Computed values

Q: What does r2SCAN+rVV10 give for GeSb3 (space group R-3m)?
A: The single-crystal elastic constant C11 is 94.1 GPa, the single-crystal elastic constant C12 is 39.2 GPa, the single-crystal elastic constant C13 is 19.4 GPa, the single-crystal elastic constant C33 is 38.4 GPa, the single-crystal elastic constant C44 is 3.8 GPa and the single-crystal elastic constant C14 is -0.4 GPa.

Q: What does r2SCAN give for Al₆Zn₂Mg (space group C2/m)?
A: The single-crystal elastic constant C46 is -0.8 GPa.

Task: estimate the r2SCAN+U result for ZnNi2AsO6 (space group P1).
Answer: single-crystal elastic constant C11 334 GPa, single-crystal elastic constant C12 154 GPa, single-crystal elastic constant C13 118 GPa, single-crystal elastic constant C22 321 GPa, single-crystal elastic constant C23 112 GPa and single-crystal elastic constant C33 289 GPa

Task: estimate the r2SCAN+U result for CrAg₂CaF₈ (space group P2/m).
Answer: single-crystal elastic constant C44 10.6 GPa, single-crystal elastic constant C55 26.7 GPa, single-crystal elastic constant C66 18.7 GPa, single-crystal elastic constant C15 -13.8 GPa, single-crystal elastic constant C25 0.3 GPa and single-crystal elastic constant C35 0.0 GPa

Q: What does r2SCAN give for Al₂GaPd₄Mg (space group R3̄m)?
A: The single-crystal elastic constant C11 is 232 GPa, the single-crystal elastic constant C12 is 114 GPa, the single-crystal elastic constant C13 is 98.4 GPa, the single-crystal elastic constant C33 is 245 GPa, the single-crystal elastic constant C44 is 40.5 GPa and the single-crystal elastic constant C14 is -21.2 GPa.

Task: estimate the r2SCAN result for Pd₂Sc (space group C2/m).
Answer: single-crystal elastic constant C11 195 GPa, single-crystal elastic constant C12 130 GPa, single-crystal elastic constant C13 99.8 GPa, single-crystal elastic constant C22 191 GPa, single-crystal elastic constant C23 105 GPa and single-crystal elastic constant C33 224 GPa

Task: estimate the r2SCAN+rVV10 result for BiLa₂K₃S₆ (space group C2/m).
Answer: single-crystal elastic constant C44 26.7 GPa, single-crystal elastic constant C55 26.7 GPa, single-crystal elastic constant C66 30.0 GPa, single-crystal elastic constant C15 -10.1 GPa, single-crystal elastic constant C25 9.8 GPa and single-crystal elastic constant C35 -0.1 GPa

Task: estimate the r2SCAN result for W5As4 (space group I4/m).
Answer: single-crystal elastic constant C16 34.7 GPa

Task: estimate the r2SCAN result for Cs₂NaFeC₆N₆ (space group P2₁/c).
Answer: single-crystal elastic constant C11 25.3 GPa, single-crystal elastic constant C12 19.1 GPa, single-crystal elastic constant C13 13.6 GPa, single-crystal elastic constant C22 30.0 GPa, single-crystal elastic constant C23 12.7 GPa and single-crystal elastic constant C33 42.3 GPa

Q: What does r2SCAN give for TiV2B4 (space group Immm)?
A: The single-crystal elastic constant C44 is 237 GPa, the single-crystal elastic constant C55 is 243 GPa and the single-crystal elastic constant C66 is 288 GPa.

Q: What does r2SCAN+U give for FeCaSbO₅ (space group C2/c) (remark: elastically unstable)?
A: The single-crystal elastic constant C44 is 1.9 GPa, the single-crystal elastic constant C55 is 75.2 GPa, the single-crystal elastic constant C66 is -20.2 GPa, the single-crystal elastic constant C15 is 52.8 GPa, the single-crystal elastic constant C25 is 9.4 GPa and the single-crystal elastic constant C35 is -5.3 GPa.

Task: estimate the r2SCAN result for Ag2Cr2RhS6 (space group C2/m).
Answer: single-crystal elastic constant C44 3.0 GPa, single-crystal elastic constant C55 3.9 GPa, single-crystal elastic constant C66 31.3 GPa, single-crystal elastic constant C15 3.3 GPa, single-crystal elastic constant C25 3.6 GPa and single-crystal elastic constant C35 14.7 GPa

Q: What does r2SCAN give for PdSc₂Si₂ (space group C2/m)?
A: The single-crystal elastic constant C46 is 6.7 GPa.

Q: What does r2SCAN give for Co3Ni2Pt2 (space group C2/m)?
A: The single-crystal elastic constant C11 is 359 GPa, the single-crystal elastic constant C12 is 194 GPa, the single-crystal elastic constant C13 is 133 GPa, the single-crystal elastic constant C22 is 273 GPa, the single-crystal elastic constant C23 is 190 GPa and the single-crystal elastic constant C33 is 325 GPa.

Task: estimate the r2SCAN result for V₄O₁₃As₂ (space group P1).
Answer: single-crystal elastic constant C45 4.9 GPa, single-crystal elastic constant C46 0.6 GPa and single-crystal elastic constant C56 2.4 GPa

Task: estimate the r2SCAN result for TaHo₃O₇ (space group C222₁).
Answer: single-crystal elastic constant C44 109 GPa, single-crystal elastic constant C55 102 GPa and single-crystal elastic constant C66 80.6 GPa

Task: estimate the r2SCAN result for LaB₂O₄Cl (space group P1̄).
Answer: single-crystal elastic constant C11 235 GPa, single-crystal elastic constant C12 62.6 GPa, single-crystal elastic constant C13 25.8 GPa, single-crystal elastic constant C22 186 GPa, single-crystal elastic constant C23 31.2 GPa and single-crystal elastic constant C33 104 GPa

Task: estimate the r2SCAN result for ordered TiGe₀.₅Si₁.₅ (space group Pmmn).
Answer: single-crystal elastic constant C11 275 GPa, single-crystal elastic constant C12 95.3 GPa, single-crystal elastic constant C13 64.5 GPa, single-crystal elastic constant C22 311 GPa, single-crystal elastic constant C23 61.0 GPa and single-crystal elastic constant C33 181 GPa

Task: estimate the r2SCAN result for MoHf₃Ca₃N₈ (space group R3̄m).
Answer: single-crystal elastic constant C11 393 GPa, single-crystal elastic constant C12 88.9 GPa, single-crystal elastic constant C13 67.7 GPa, single-crystal elastic constant C33 314 GPa, single-crystal elastic constant C44 100 GPa and single-crystal elastic constant C14 -7.5 GPa

Q: What does r2SCAN+U give for Bi12CoO20 (space group I23)?
A: The single-crystal elastic constant C11 is 126 GPa, the single-crystal elastic constant C12 is 29.3 GPa and the single-crystal elastic constant C44 is 23.3 GPa.

Q: What does r2SCAN give for NiCoLa₂Si₄ (space group Amm2)?
A: The single-crystal elastic constant C44 is 81.6 GPa, the single-crystal elastic constant C55 is 85.7 GPa and the single-crystal elastic constant C66 is 57.3 GPa.

Q: What does r2SCAN give for GaCo₂V₂Sb (space group I4̄2d)?
A: The single-crystal elastic constant C11 is 295 GPa, the single-crystal elastic constant C12 is 113 GPa, the single-crystal elastic constant C13 is 111 GPa, the single-crystal elastic constant C33 is 289 GPa, the single-crystal elastic constant C44 is 73.2 GPa and the single-crystal elastic constant C66 is 75.4 GPa.

Task: estimate the r2SCAN result for Pt₇Sr₂O₁₈ (space group P1̄).
Answer: single-crystal elastic constant C45 9.8 GPa, single-crystal elastic constant C46 -6.9 GPa and single-crystal elastic constant C56 9.9 GPa

Task: estimate the r2SCAN result for Sn₂PdCa₈ (space group C2/m).
Answer: single-crystal elastic constant C44 25.4 GPa, single-crystal elastic constant C55 12.5 GPa, single-crystal elastic constant C66 29.1 GPa, single-crystal elastic constant C15 -6.7 GPa, single-crystal elastic constant C25 3.5 GPa and single-crystal elastic constant C35 -3.9 GPa